[r²SCAN] Ti2NiZn (P4mm): wavelength of the dip in R(λ) = 440 nm, reflectivity at the bottom of the spectral dip = 50 %
[r²SCAN] Hf2SnC (R-3m): product of resistivity and electron mean free path along the least favourable axis = 29.5 ×10⁻¹⁶ Ω m²
[r²SCAN+U] Sn2VF6 (C2/c): net magnetic moment μ = 0.0 Bohr magnetons per atom
[GGA-PBEsol] CoGa2O6 (Pnnm): net magnetic moment μ = 0.3 Bohr magnetons per atom
[r²SCAN+rVV10] film of cubic PdCu3(100) on cubic PbS(100): minimum distance across the interface d_min = 2.45 angstrom, interfacial dipole = 1.02 eV
[r²SCAN+rVV10] C12H12N4NiO4 (Fddd): avg. Bader vol. (Ni) = 9.1 Å^3, avg. Bader vol. (C) = 9.3 Å^3, avg. Bader vol. (O) = 15.4 Å^3, avg. Bader vol. (N) = 15.7 Å^3, avg. Bader vol. (H) = 5.3 Å^3
[rVV10] TiPt2S3Se3 (P3m1), -4.5% isotropic strain within the (0001) plane: softest optical mode frequency at q = 0 (negative if unstable) = 16.28 1/cm
[r²SCAN] AgVO2(SeO3) (Pbcm): electron occupation of the 2p subshell per oxygen atom = 4.8, barycentre of the filled part of the O 2p band referenced to the valence band edge Ev = -3.43 eV
[r²SCAN with independent particles and HSE06's gap, at 589 nm] SnMoO4 (I41/a): double refraction at 589 nm (if that is longer than the direct-gap wavelength) = 0.418, refractive index at 589 nm (for photon energies below the direct gap) = 2.84
[r²SCAN] La2PtCuGe2 (P-6m2): spectral width of the hyperbolic regime = 0.00 eV, avg. Im ε_inter for λ from 800 to 2500 nm = 35
[HSE06 + SOC] Sc2TiO5 (Cmc21), p-type conduction: Seebeck coefficient (1e+18 cm⁻³ doping, 900 K) = 797 μV/K, Seebeck coefficient (1e+19 cm⁻³ doping, 900 K) = 599 μV/K, Seebeck coefficient (1e+20 cm⁻³ doping, 900 K) = 402 μV/K, Seebeck coefficient (1e+21 cm⁻³ doping, 900 K) = 216 μV/K
[GGA-PBEsol] Pb3S2Se (Cmcm) (remark: doubtful): ε∞ (isotropic average) = 10.86, long-wavelength refractive index n∞ averaged over polarisation directions = 3.296